Calculated properties

crystal & symmetry & theory & remark & energy of formation [eV per atom] \\
\hline
VWSi2C4 & P3m1 & r2SCAN+SOC & - & 0.00 \\
AlMnCu$_{2}$Te$_{4}$ & I-42m, #121 & r2SCAN+rVV10 & - & -0.33 \\
PbTiZn$_{2}$O$_{6}$ & R3, #146 & r2SCAN+rVV10 & - & -1.97 \\
Mo$_{3}$NbSe$_{2}$Te$_{6}$ & P3m1, #156 & DFT (LDA) & doubtful: it includes the strain energy of another functional's geometry & -0.41 \\
BiSn$_{3}$Pd$_{4}$Ba$_{2}$ & P-4m2, #115 & DFT-PBEsol & - & -0.72 \\
Cu$_{9}$SbAs$_{2}$S$_{12}$ & I-42m, #121 & DFT-r2SCAN & - & -0.30 \\
Ni$_{2}$CoRuSi$_{8}$ & R-3m, #166 & MACE-MPA-0 (machine-learned potential) & - & -0.39 \\
GaTeSiAs & P3m1, #156 & r2SCAN+D3(BJ) & - & -0.17 \\
Ag2Zn2Al3 & C2/m & DFT-r2SCAN & - & 0.03 \\
Ga$_{3}$InAg$_{3}$ & P6$_{3}$/mmc, #194 & DFT-r2SCAN & - & 0.08 \\
Ag2ReCl6 & R-3 & r2SCAN+rVV10 & - & -0.83 \\
GaIn$_{4}$MgO$_{8}$ & R3m, #160 & DFT-PBEsol & - & -1.75 \\
Mn5Hg & Cmmm & DFT-PBEsol & - & 0.24 \\
ordered ZrIn$_{0.5}$Al$_{0.5}$ & I-4m2, #119 & MACE-MPA-0 (machine-learned potential) & - & -0.33 \\
D023 MgAg3 & I4/mmm & DFT-HSE06 & doubtful: it includes the strain energy of another functional's geometry & -0.16 \\
Cu$_{4}$PtLa & F-43m, #216 & DFT (LDA) & - & -0.29 \\
IrNi$_{2}$Y$_{6}$ & Immm, #71 & DFT-r2SCAN & - & -0.39 \\
Rh$_{4}$LaCa & F-43m, #216 & DFT-r2SCAN & - & -0.59 \\
Zn$_{3}$Ni$_{2}$Ca$_{3}$ & Pnma, #62 & DFT-r2SCAN & - & -0.24 \\
V2TiReS8 & Pmm2 & rVV10 & - & -1.00 \\
CuBa$_{2}$LiAs$_{2}$ & P-6m2, #187 & DFT-PBEsol & - & -0.87 \\
SnHgK$_{2}$S$_{4}$ & I-42m, #121 & r2SCAN+rVV10 & - & -0.90 \\
Na2FeO3 & P-1 & r2SCAN+U & - & -1.64 \\
ordered Sr$_{2}$SeBr$_{0.5}$Cl$_{1.5}$ & Cm, #8 & PET-OMAD-S+D3(BJ) (machine-learned potential) & doubtful: it relaxed to a cell whose proportions differ from the given one's by over 8% & -2.39 \\